DFT results

Formula & Space group & Functional & Remark & Result \\
\hline
tetragonal BiSc$_{2}$O$_{2}$ & No. 139 & DFT-PBEsol & - & cell volume 167.3 Å³; number of atoms in the cell 10 \\
hexagonal NaTa$_{7}$Sn$_{2}$C$_{6}$ & No. 187 & DFT-r2SCAN & - & cell volume 441.6 Å³; number of atoms in the cell 32 \\
tetragonal Mg$_{2}$Co$_{2}$Si & No. 127 & MACE-MPA-0 (machine-learned potential) & - & cell volume (Z = 2) 142.9 Å³; volume per atom 14.29 Å³ \\
tetragonal RbNaF$_{2}$ & No. 123 & AM05 & - & cell volume 76.52 Å³; number of formula units Z 1 \\
monoclinic Y$_{6}$InSe$_{5}$ & No. 12 & r2SCAN+rVV10 & - & cell volume 593.3 Å³; number of formula units Z 2 \\
trigonal Pd$_{3}$AgCu$_{4}$In$_{4}$ & No. 156 & DFT-PBEsol & - & cell volume 188.0 Å³; number of formula units Z 1 \\
hexagonal ScNiSi & No. 189 & DFT-PBEsol & - & cell volume 127.9 Å³; number of formula units Z 3 \\
LuZn3As3 & P63/mmc & DFT-HSE06 & - & cell volume (14 atoms) 298.3 Å³ \\
rhombohedral Co$_{9}$Si & No. 166 & DFT-r2SCAN & - & cell volume (hexagonal axes) 326.7 Å³; number of formula units Z 3 \\
monoclinic WNi$_{3}$P$_{4}$ & No. 12 & r2SCAN+rVV10 & - & cell volume 406.1 Å³; number of atoms in the cell 32; volume per atom 12.69 Å³ \\
orthorhombic CsLiAu$_{2}$Te$_{2}$ & No. 66 & DFT-r2SCAN & - & cell volume 782.9 Å³; number of formula units Z 4 \\
orthorhombic Ta$_{5}$Os & No. 65 & MACE-MPA-0 (machine-learned potential) & - & cell volume 208.4 Å³; number of atoms in the cell 12 \\
Fe3Co2Al & P4/mmm & DFT-r2SCAN & - & cell volume 69.00 Å³; number of atoms in the cell 6 \\
hexagonal ZrMn$_{6}$AlInSn$_{4}$ & No. 187 & DFT-PBEsol & - & cell volume (Z = 1) 210.8 Å³ \\
monoclinic Sr$_{2}$CdPBi & No. 11 & DFT-r2SCAN & - & cell volume (10 atoms) 332.5 Å³ \\
tetragonal Cs$_{2}$Sr$_{2}$AsSb & No. 99 & DFT (LDA) & - & cell volume (6 atoms) 245.3 Å³ \\
orthorhombic Ca$_{8}$Mg$_{2}$In & No. 44 & DFT-PBEsol & - & cell volume (22 atoms) 761.3 Å³ \\
rhombohedral La$_{5}$Lu$_{3}$Sb$_{8}$ & No. 166 & DFT-PBEsol & - & cell volume (hexagonal axes) 1492 Å³; number of formula units Z 3 \\
rhombohedral Pb$_{2}$DySbO$_{6}$ & No. 146 & DFT-r2SCAN & - & cell volume (hexagonal axes) 437.1 Å³; number of atoms in the cell 30 \\
rhombohedral BaCaTe$_{2}$ & No. 166 & PBEsol+D3 & - & cell volume (hexagonal axes) 426.7 Å³; number of formula units Z 3 \\
orthorhombic BaGa & No. 74 & DFT (LDA) & - & cell volume 227.7 Å³; number of formula units Z 4; volume per atom 28.47 Å³ \\
tetragonal Cs$_{2}$PbCl$_{2}$At$_{2}$ & No. 139 & DFT-HSE06 & - & cell volume (Z = 2) 651.4 Å³ \\
monoclinic Na$_{2}$LiCe$_{3}$S$_{6}$ & No. 12 & DFT-r2SCAN & - & cell volume 580.6 Å³; number of formula units Z 2; volume per atom 24.19 Å³ \\
monoclinic AlTi$_{3}$O$_{6}$ & No. 9 & DFT-r2SCAN & - & cell volume (Z = 8) 808.8 Å³ \\
hexagonal Ni$_{3}$GeTe$_{2}$ & No. 194 & r2SCAN+rVV10 & - & cell volume (Z = 2) 217.4 Å³ \\
tetragonal ScCu$_{7}$As & No. 129 & DFT-r2SCAN & - & cell volume 234.2 Å³; number of formula units Z 2 \\
rhombohedral CaSrNF & No. 160 & DFT-PBEsol & - & cell volume (hexagonal axes) 201.7 Å³; number of formula units Z 3 \\
cubic MnFePdGa & No. 216 & DFT-HSE06 & doubtful & cell volume (16 atoms) 231.6 Å³ \\
rhombohedral Zr$_{3}$HgC$_{2}$Sb$_{2}$ & No. 166 & DFT-r2SCAN & - & cell volume (hexagonal axes) 495.8 Å³; number of atoms in the cell 24; volume per atom 20.66 Å³ \\
cubic CrCo$_{2}$Zn & No. 225 & DFT-PBEsol & - & cell volume 175.9 Å³; number of atoms in the cell 16 \\
orthorhombic ZrTiO$_{4}$ & No. 65 & DFT-PBE & - & cell volume (12 atoms) 142.6 Å³ \\
orthorhombic Ta$_{3}$Mo$_{5}$ & No. 44 & DFT-PBEsol & - & cell volume (16 atoms) 257.2 Å³; volume per atom 16.08 Å³ \\